Calculated properties

At the SevenNet-0 (machine-learned potential) level, MoZr₇ (P4/mmm) shows a unit cell volume of 180.2 Å³ and a number of atoms in the cell of 8.
At the PBE0 level, Ca24Hf3RuO32 (Pm-3m) shows a cell volume of 860.4 Å³ and a number of atoms in the cell of 60.
According to r2SCAN+rVV10, Bi₂CoLa₆ (Amm2) has a volume of the conventional unit cell of 574.6 Å³ and a number of formula units Z of 2.
According to DFT (PBEsol), TiSrO₃ (P4/mbm) has a cell volume (Z = 2) of 118.5 Å³ and a volume per atom of 11.85 Å³.
According to DFT (r2SCAN), Ru₂SrSi₂ (I4/mmm) has a volume of the conventional unit cell (Z = 2) of 183.5 Å³.
According to PBE+D3(BJ), GaInSSe (R3m) has a unit-cell volume (hexagonal axes) of 302.5 Å³, a number of formula units Z of 3 and a volume per atom of 25.21 Å³.
At the DFT (LDA) level, GaInZn₂Ag₂ (Pm) shows a volume of the conventional unit cell (6 atoms) of 99.27 Å³ and a volume per atom of 16.54 Å³.
According to MACE-MPA-0 (machine-learned potential), Ca2TiRuO6 (P4/mmm) has a volume of the unit cell of 119.4 Å³ and a number of formula units Z of 1.
According to r2SCAN+rVV10, NaU2O2Br6 (Immm) has a conventional cell volume of 633.6 Å³ and a number of formula units Z of 2.
At the DFT (PBE) level, TiPbO₂S (Amm2) shows a cell volume V (Z = 2) of 163.6 Å³ and a volume per atom of 16.36 Å³.
At the DFT (PBEsol) level, Sr2ScO3H (I4mm) shows a cell volume V (14 atoms) of 205.7 Å³ and a volume per atom of 14.69 Å³.
According to DFT (PBEsol), Zr₂AlKO₆ (Amm2) has a conventional cell volume of 360.3 Å³ and a number of formula units Z of 2.
According to r2SCAN+rVV10, BeZn₂O₃ (Cmc2₁) has a cell volume (24 atoms) of 234.2 Å³ and a volume per atom of 9.760 Å³.
According to DFT (r2SCAN), Al₂Ru₃Ce (P3̄m1) has a unit-cell volume of 92.82 Å³ and a number of atoms in the cell of 6.
At the DFT (r2SCAN) level, Ti₃Te₂Se₂ (C2/m) shows a unit-cell volume (Z = 2) of 319.1 Å³.
According to hybrid DFT (HSE06), NaKPH (P3m1) has a volume of the unit cell of 93.05 Å³ and a number of atoms in the cell of 4.